Formula, Space group, Method, Result
wurtzite InP, P63mc, GFN1-xTB (tight binding), unit cell volume (4 atoms) 106.8 Å³; volume per atom 26.70 Å³
HfPd5Al4, P4/mmm, DFT (r2SCAN), unit cell volume (10 atoms) 149.1 Å³; volume per atom 14.91 Å³
Cd₇SeTe₆, "R3̄m, no. 166", DFT (LDA), "unit cell volume (hexagonal axes, Z = 3) 1089 Å³"
La₂NiAg, "P4/mmm, no. 123", DFT (r2SCAN), unit cell volume (Z = 1) 99.06 Å³
Al₂O₃ (alumina), "C2/m, no. 12", DFT (r2SCAN), unit cell volume 176.4 Å³; number of formula units Z 4
HfSe, P-6m2, DFT (LDA), unit cell volume 36.73 Å³; number of formula units Z 1; volume per atom 18.37 Å³
La₄AsP₂, "I4̄2d, no. 122", DFT (r2SCAN), unit cell volume (Z = 4) 751.8 Å³
ordered Ga₀.₅Al₀.₅P₀.₂₅As₀.₇₅, "P3m1, no. 156", MACE-MPA-0 (machine-learned potential), unit cell volume 182.9 Å³; number of atoms in the cell 8